Calculated properties

Compound & Symmetry & Case & Theory & Remark & Result \\
\hline
LuSb2O4Cl & P4/mmm & - & GGA-PBEsol & doubtful & average high-frequency dielectric constant 6.346; orientation-averaged phonon thermal conductivity at 300 K 4.998 W m-1 K-1; κ$_{L}$ perpendicular to c at 300 K 6.810 W m-1 K-1; c-axis lattice thermal conductivity at 300 K 1.373 W m-1 K-1; direction-averaged lattice contribution to the thermal conductivity at 300 K with every element isotopically pure 5.025 W m-1 K-1; mean long-wavelength refractive index 2.519 \\
NiZnSn & P4/nmm, no. 129 & - & r²SCAN & - & computed band gap including spin-orbit coupling 0.00 eV \\
A15 Mo$_{3}$Sn & - & - & r²SCAN & - & CIELAB lightness L* 82; CIELAB red-green coordinate a* -3; b* (CIELAB color) 1; CIE 1976 a,b chroma 3 \\
Cd$_{4}$HgZn$_{3}$Se$_{8}$ & Cm, no. 8 & neutral V$_{Cd}$ (site 4 of 4), 32-atom cell, from the pure elements & GGA-PBEsol & - & formation energy 2.87 eV \\
V2MoCo & P4/mmm & - & r²SCAN & - & ΔE$_{f}$ -0.11 eV/atom \\
BaNiF6 & R-3m & (10-10) surface, ending in F (out of 3 F) over 2 F (out of 3 F) and BaNi, from the bulk band edges & HSE & - & surface electron affinity χ 6.64 eV \\
MgZr6Al & P4/mmm & - & HSE & - & ΔE$_{f}$ -0.11 eV/atom \\
Cs$_{2}$TlAsF$_{6}$ & Fm-3m, no. 225 & - & r²SCAN & - & mean Bader atomic volume of cesium 36.5 Å^3; mean Bader atomic volume of thallium 27.0 Å^3; mean Bader atomic volume of arsenic 10.8 Å^3; mean Bader atomic volume of fluorine 16.3 Å^3 \\
Ba$_{3}$CrNb$_{2}$O$_{9}$ & P-3m1, no. 164 & at 600 K & r²SCAN+U & metallic, and in good metals electrons carry most of the heat; the lattice part leaves out scattering by electrons, so may be too high & κ$_{lat}$ (a axis) 4.6 W m-1 K-1; lattice thermal conductivity along the b axis 4.6 W m-1 K-1; c-axis phonon thermal conductivity k$_{ph}$ 4.7 W m-1 K-1 \\
Ga$_{2}$AlBSb$_{4}$ & P-42m, no. 111 & - & PET-OMat-S (machine-learned potential) & without LO-TO splitting & maximum zone-center phonon frequency (no LO-TO splitting) 454 cm⁻¹ \\
CaRh$_{2}$GaSi & I4mm, no. 107 & at 15 GPa & r²SCAN & without LO-TO splitting & maximum zone-center phonon frequency (no LO-TO splitting) 429 cm⁻¹ \\
CaBiO$_{3}$ & R3, no. 146 & - & GW (G0W0 from r²SCAN) & - & computed band gap 3.22 eV \\
melt-quenched amorphous Te-As-Ge (30 at.% As and 26 at.% Ge, balance Te) & - & - & r²SCAN+rVV10 & a learned potential made the glass & mass density 5.205 g/cm^3; modulus of elasticity 24.659 GPa; mean coordination number 2.820; average bond length 2.599 Å; formation energy per atom (E$_{form}$) 0.079 eV/atom \\
crystalline WN on amorphous HfSiO4 with 2 O/nm² between them & - & - & r²SCAN with HSE06 band edges & a learned potential made the glass; doubtful & Schottky barrier height for holes 4.127 eV \\
CoPuF6 & R-3 & - & r²SCAN+U & - & size of the spin moment per cobalt atom with spin-orbit interaction included 2.65 Bohr magnetons; size of the spin moment per plutonium atom with spin-orbit interaction included 3.34 Bohr magnetons; net spin magnetic moment including spin–orbit interaction 0.84 μB per formula unit \\
Fe3Ni & Immm & - & GGA-PBEsol & - & mean magnitude of the group velocity on the Fermi surface 2.555 10⁵ m/s; spin polarisation near the Fermi level -47.49 %; maximum site-projected spin moment 2.549 Bohr magnetons \\
Ag$_{2}$CdTiS$_{4}$ & I-42m, no. 121 & - & r²SCAN & - & CBM effective mass 1.00 m_0 \\
Ca$_{2}$AlTaO$_{6}$ & Fm-3m, no. 225 & on the lattice of Sr2AlTaO6 & mBJ & - & optical absorption threshold at 10 per micron 5.672 eV; 589 nm reflectivity 10.20 %; optical constant n at 589 nm 1.938; extinction coefficient k at 589 nm 0.000; optical constant n at 193 nm 2.284; extinction coefficient k at 193 nm 1.542 \\
BaMo$_{2}$TeO$_{9}$ & P2$_{1}$, no. 4 & (100) slab, O (out of 3 O) termination above 2 O (out of 3 O) and Mo$_{2}$O, from the bulk band edges & r²SCAN & - & surface electron affinity χ 5.33 eV \\
YPt6Sn & P4/mmm & 119Sn Mössbauer spectrum & r²SCAN & - & δ$_{IS}$ (Sn, rel. to CaSnO$_{3}$ or SnO$_{2}$) 1.44 mm/s; tin quadrupole splitting Δ 0.07 mm/s; main component V$_{zz}$ of the EFG tensor at Sn -0.85 ×10²¹ V/m²; asymmetry parameter of the electric field gradient at Sn 0.00 \\
LiPmSmZn & P4mm & - & r²SCAN & - & local magnetic moment on Pm excluding 4f moments 0.10 Bohr magnetons; local magnetic moment on Sm excluding 4f moments 0.05 Bohr magnetons \\
Cr$_{4}$Sb$_{2}$P$_{3}$ & P-1, no. 2 & - & r²SCAN+rVV10 & - & V/N 17.6 Å³ per atom \\
Sc$_{2}$RhIr$_{11}$Sn$_{2}$B$_{2}$ & Cm, no. 8 & (112) slab & r²SCAN & - & surface energy σ 2.34 J/m^2 \\
Bi$_{6}$Ti$_{3}$WO$_{18}$ & P1, no. 1 & - & r²SCAN & - & number of electrons in occupied 5d states per W atom 3.0; VBM-referenced center of mass of the occupied W 5d partial DOS -4.62 eV; number of electrons in occupied 2p states per O atom 4.9; VBM-referenced center of mass of the occupied O 2p partial DOS -2.51 eV \\